rock-salt TbSe in Fm-3m
functional: r2SCAN
colour CIELAB (L*): 84
colour CIELAB (a*): 0.00
colour CIELAB (b*): 50
colour CIELAB (C*): 50

orthorhombic Hg$_3$Rb$_2$Se$_4$ in No. 72
functional: r²SCAN+rVV10
bulk modulus: 26 GPa